First-principles data

La3MgNi2 [No. 123]
functional: r²SCAN
energy above hull: 80 meV/atom
cohesive energy: 3.95 eV/atom
states at Fermi level: 0.93 per eV per atom
unenhanced Sommerfeld coefficient: 13.14 mJ/(mol K²)
density: 6.11 g/cm³